{"compound": "zinc sulfide (ZnS)", "space_group": "P3m1", "method": "DFT (r2SCAN)", "elastic tensor component C11 [GPa]": 129, "elastic tensor component C12 [GPa]": 59.5, "elastic tensor component C13 [GPa]": 45.0, "elastic tensor component C33 [GPa]": 148, "elastic tensor component C44 [GPa]": 30.3, "elastic tensor component C14 [GPa]": 0.0}
{"compound": "intermetallic Y4FeAl", "space_group": "C2/m", "method": "DFT (r2SCAN)", "elastic tensor component C46 [GPa]": 4.6}
{"compound": "BaSnS2", "space_group": "Pm", "method": "r2SCAN+rVV10 and r2SCAN", "elastic tensor component C11 [GPa]": 63.5, "elastic tensor component C12 [GPa]": 37.4, "elastic tensor component C13 [GPa]": 22.5, "elastic tensor component C22 [GPa]": 72.8, "elastic tensor component C23 [GPa]": 30.8, "elastic tensor component C33 [GPa]": 79.1}
{"compound": "C20H12Cd3N14S6", "space_group": "P-1", "method": "r2SCAN+rVV10", "elastic tensor component C24 [GPa]": 5.8, "elastic tensor component C25 [GPa]": 1.4, "elastic tensor component C26 [GPa]": -4.1, "elastic tensor component C34 [GPa]": -0.1, "elastic tensor component C35 [GPa]": 7.7, "elastic tensor component C36 [GPa]": -1.3}
{"compound": "Co2FeGeO6", "space_group": "R3", "method": "r2SCAN+U and HSE06", "elastic tensor component C15 [GPa]": -1.3}
{"compound": "cobalt vanadium selenide (CoVSe4)", "space_group": "Cm", "method": "r2SCAN+rVV10", "elastic tensor component C44 [GPa]": 41.9, "elastic tensor component C55 [GPa]": 17.8, "elastic tensor component C66 [GPa]": 27.5, "elastic tensor component C15 [GPa]": -3.9, "elastic tensor component C25 [GPa]": -8.7, "elastic tensor component C35 [GPa]": -33.3}
{"compound": "C7H10FN3O3S", "space_group": "P-1", "method": "r2SCAN+rVV10", "elastic tensor component C24 [GPa]": -2.6, "elastic tensor component C25 [GPa]": -0.1, "elastic tensor component C26 [GPa]": -0.3, "elastic tensor component C34 [GPa]": -3.7, "elastic tensor component C35 [GPa]": 2.5, "elastic tensor component C36 [GPa]": -0.9}
{"compound": "BaCuSn2", "space_group": "Cmcm", "method": "DFT (r2SCAN)", "elastic tensor component C44 [GPa]": 43.6, "elastic tensor component C55 [GPa]": 33.5, "elastic tensor component C66 [GPa]": 34.7}
{"compound": "copper magnesium vanadium oxide (CuMg2V2O8)", "space_group": "P21/c", "method": "DFT (r2SCAN)", "elastic tensor component C44 [GPa]": 66.0, "elastic tensor component C55 [GPa]": 68.8, "elastic tensor component C66 [GPa]": 64.1, "elastic tensor component C15 [GPa]": 1.6, "elastic tensor component C25 [GPa]": -0.9, "elastic tensor component C35 [GPa]": -3.5}
{"compound": "lead palladium fluoride (PbPdF4)", "space_group": "I4/mcm", "method": "DFT (r2SCAN)", "elastic tensor component C11 [GPa]": 86.7, "elastic tensor component C12 [GPa]": 67.8, "elastic tensor component C13 [GPa]": 65.8, "elastic tensor component C33 [GPa]": 111, "elastic tensor component C44 [GPa]": 20.4, "elastic tensor component C66 [GPa]": 26.5}
{"compound": "zirconium silver oxide (Zr3AgO)", "space_group": "Cmcm", "method": "DFT (r2SCAN)", "elastic tensor component C11 [GPa]": 248, "elastic tensor component C12 [GPa]": 104, "elastic tensor component C13 [GPa]": 94.2, "elastic tensor component C22 [GPa]": 205, "elastic tensor component C23 [GPa]": 99.7, "elastic tensor component C33 [GPa]": 240}
{"compound": "BaAg4In2", "space_group": "I4/mcm", "method": "DFT (r2SCAN)", "elastic tensor component C11 [GPa]": 93.2, "elastic tensor component C12 [GPa]": 44.3, "elastic tensor component C13 [GPa]": 40.2, "elastic tensor component C33 [GPa]": 135, "elastic tensor component C44 [GPa]": 16.7, "elastic tensor component C66 [GPa]": 9.8}